{"formula": "TlBiMnBr6", "sg": "P-31c, No. 163", "xc": "r2SCAN+U+rVV10", "magnetic moment [μ_B/atom]": 0.00}
{"formula": "LuMoO4", "sg": "P-1, No. 2", "case": "(11-1) facet", "xc": "r²SCAN", "surface energy per unit area [J/m^2]": 1.02}
{"formula": "YNi2Ga3", "sg": "Cmcm", "xc": "r²SCAN", "N(E_F) [per eV per atom]": 0.45}
{"formula": "Ti3FeAl3Ge2", "sg": "P-62m", "xc": "r²SCAN", "elastic modulus c11 [GPa]": 216, "elastic modulus c12 [GPa]": 90.0, "elastic modulus c13 [GPa]": 76.3, "elastic modulus c33 [GPa]": 208, "elastic modulus c44 [GPa]": 97.9}
{"formula": "Ac4CuO7", "sg": "C2/m, No. 12", "xc": "r2SCAN+U", "closest Cu–O contact distance [angstrom]": 1.92, "closest Ac–O contact distance [angstrom]": 2.36}
{"formula": "Ta2RhPt", "sg": "Cmmm, No. 65", "xc": "r²SCAN", "principal EFG component V_zz at the Rh site [×10²¹ V/m²]": 2.55}
{"formula": "scheelite-type RbReO4", "case": "biaxially strained by +2% in the (100) plane", "xc": "PBEsol", "ε(0)": 5.5}
{"formula": "VNi6Ga", "sg": "P4/mmm, No. 123", "xc": "r²SCAN", "bulk resistivity times mean free path along the axis where the product is largest [×10⁻¹⁶ Ω m²]": 47.2}
{"formula": "NdPd2Si", "sg": "Pnma", "xc": "r²SCAN", "average Bader volume per Nd atom [Å³]": 18.7, "average Bader volume per Pd atom [Å³]": 19.9, "average Bader volume per Si atom [Å³]": 15.4}
{"formula": "Hf2GaSbP2", "sg": "P-4m2", "xc": "r2SCAN+rVV10", "average volume per atom [Å³ per atom]": 18.8}
{"formula": "ScPtIn", "sg": "Pnma", "xc": "r²SCAN", "5p-projected electron count per In site in the occupied bands": 2.4, "occupied In 5p band center relative to the Fermi level [eV]": -3.26}
{"formula": "Sr3Cu3Zn2", "sg": "Cmcm", "xc": "r²SCAN", "N(E_F) [per eV per atom]": 0.56}
{"formula": "Na3Ce3GeS8", "sg": "R-3m, No. 166", "xc": "r2SCAN+rVV10", "N_5d(E_F) of Ce in states/(eV·Ce atom)": 0.040, "N_4f(E_F) of Ce in states/(eV·Ce atom)": 4.74, "N_4s(E_F) of Ge in states/(eV·Ge atom)": 0.22, "N_4p(E_F) of Ge in states/(eV·Ge atom)": 0.003, "N_3p(E_F) of S in states/(eV·S atom)": 0.056}
{"formula": "cubic Ac (110)/tetragonal Ba2CaWO6 (112) interface, coincidence cell 3", "xc": "r2SCAN+rVV10", "minimum distance across the interface d_min [angstrom]": 2.59, "interfacial dipole shift [eV]": 0.526}
{"formula": "Pb3SeS2", "sg": "C2/c, No. 15", "xc": "r2SCAN+rVV10", "average volume per atom [Å³ per atom]": 27.1}
{"formula": "PbGe3", "sg": "I-42d, No. 122", "case": "in the SnGe3 lattice", "xc": "TM", "DOS within ~0.2 eV of E_F [states/eV per atom]": 0.051}
{"formula": "V2Mo2Al3", "sg": "R-3m", "xc": "AM05", "theoretical bandgap energy [eV]": 0.00}
{"formula": "Pb2ZrTiO6", "sg": "R3m, No. 160", "xc": "r²SCAN", "in-plane (ab) hole effective mass [m0]": 0.67, "m_h* along c [m0]": 0.81}
{"formula": "Rb4GaCl5", "sg": "I4", "xc": "r2SCAN+rVV10", "electron mass m* in the basal (ab) plane [m0]": 22, "electron m* (∥ c) [m0]": 0.30}
{"formula": "Sc3CoGa3Ge2", "sg": "P-62m, No. 189", "xc": "MACE-MPA-0 (machine-learned potential)", "formation enthalpy [eV/atom]": -0.68}
{"formula": "V4FePt5", "sg": "P4/mmm", "xc": "r²SCAN", "N_3d(E_F) of V in states/(eV·V atom)": 0.93, "N_3d(E_F) of Fe in states/(eV·Fe atom)": 0.54, "N_5d(E_F) of Pt in states/(eV·Pt atom)": 0.18}
{"formula": "Cs3ZnH5", "sg": "I4/mcm, No. 140", "case": "Gd_Zn, in equilibrium with the competing phases the host would decompose into", "xc": "r2SCAN with HSE06 band edges", "midgap formation energy [eV]": 2.29}
{"formula": "TlAgNpCl6", "sg": "P-31c, No. 163", "xc": "r2SCAN+U", "average Bader volume per Tl atom [Å³]": 33.8, "average Bader volume per Ag atom [Å³]": 19.7, "average Bader volume per Np atom [Å³]": 18.4, "average Bader volume per Cl atom [Å³]": 33.4}
{"formula": "Nb4AuC2As", "sg": "P-6m2", "xc": "r²SCAN", "unscreened Drude plasma energy [eV]": 3.27, "smallest principal value of unscreened ħω_p [eV]": 2.70, "lowest plasmon frequency [eV]": 19.83, "plasmonic quality factor −ε_1/ε_2 at 633 nm": 0.11, "total solar absorptance of an opaque surface [%]": 42, "T_lum (film thickness 10 nm) [%]": 25}